| Formula | Space group | Theory | Result |
|---|---|---|---|
| SmRh₃C | Pm-3m, no. 221 | PBEsol | conventional cell volume 71.43 Å³; number of formula units Z 1 |
| cubic BaSi₂ | - | PBEsol | cell volume 298.2 Å³; number of formula units Z 4 |
| TiMoCN | P4mm, no. 99 | r²SCAN | unit cell volume 80.05 Å³; number of formula units Z 2 |
| Ag₂SnAs₂O₆ | P-3m1, no. 164 | r²SCAN | conventional cell volume (11 atoms) 153.0 Å³; volume per atom 13.91 Å³ |
| ordered In₀.₅Ga₀.₂₅Al₀.₂₅As | P3m1, no. 156 | GFN1-xTB (tight binding) | unit cell volume (8 atoms) 197.6 Å³ |
| KCo2S2 | I4/mmm | r²SCAN | unit cell volume (10 atoms) 184.4 Å³ |
| Ce₂B₇C | Pmc2₁, no. 26 | PBE | cell volume (20 atoms) 202.6 Å³ |
| Au4Cu2Pd3In3 | P3m1 | MACE-MPA-0 (machine-learned potential) | unit cell volume (12 atoms) 241.8 Å³ |
| IrPt₃ | Pm-3m, no. 221 | AM05 | unit cell volume 58.66 Å³; number of formula units Z 1 |
| MgSn₂ | P-62m, no. 189 | PET-OMAD-S (machine-learned potential) | cell volume 146.7 Å³; number of atoms in the cell 6 |
| Th₂Fe₂In | P-6m2, no. 187 | r²SCAN | volume of the conventional unit cell 122.4 Å³; number of formula units Z 1 |
| TiNb₄Sb₂Te₂ | C2/m, no. 12 | r2SCAN+rVV10 | volume of the conventional unit cell 384.5 Å³; number of formula units Z 2 |
| LiTaO₃ | R-3c, no. 167 | PBE | unit cell volume (hexagonal axes, Z = 6) 327.1 Å³ |
| ZrSi₄GeN₈ | I-4, no. 82 | GFN1-xTB (tight binding) | cell volume 314.0 Å³; number of formula units Z 2; volume per atom 11.22 Å³ |
| ordered Ba₀.₅Sr₀.₅CuO₄ | P1, no. 1 | PBEsol | volume of the conventional unit cell (12 atoms) 163.5 Å³ |
| rock-salt NaBr | Fm-3m, no. 225 | PET-MAD-S 1.6 (machine-learned potential) | unit cell volume (8 atoms) 210.7 Å³; volume per atom 26.34 Å³ |
| C₄H₇BrINS₂ | Cc, no. 9 | PET-OMAD-S+D3(BJ) (machine-learned potential) | unit-cell volume (64 atoms) 828.5 Å³; volume per atom 12.95 Å³ |
| Th2RuSnGe2 | Imm2 | r2SCAN+rVV10 | unit-cell volume 278.8 Å³; number of formula units Z 2 |
| ordered TiIn₀.₅Al₀.₅ | P4/mmm, no. 123 | r²SCAN | conventional cell volume 69.94 Å³; number of atoms in the cell 4; volume per atom 17.49 Å³ |
| CuPdTe4 | P2/m | r²SCAN | unit cell volume (6 atoms) 147.5 Å³; volume per atom 24.58 Å³ |
| SnPbGe2 | Pmc21 | MACE-MPA-0 (machine-learned potential) | unit cell volume 242.0 Å³; number of atoms in the cell 8 |
| Ta4BeSi3As4 | Amm2 | r²SCAN | volume of the conventional unit cell (24 atoms) 377.3 Å³ |
| phenacite-type Li₂WO₄ | - | BLYP | unit cell volume (hexagonal axes) 1817 Å³; number of atoms in the cell 126 |
| Zn₂GeSe₄ | I-42m, no. 121 | r²SCAN | unit cell volume 343.4 Å³; number of atoms in the cell 14 |